tetragonal LaOBr (P4/nmm)
functional: a photodiode's simulation (drift-diffusion, with HSE06's gap and AMSET on r²SCAN's bands)
PD bandwidth: 0.85 GHz
bandwidth × quantum efficiency: 0.85 GHz
saturation photocurrent density: 90.4 A/cm²
quantum efficiency η at λ = 193 nm: 100 %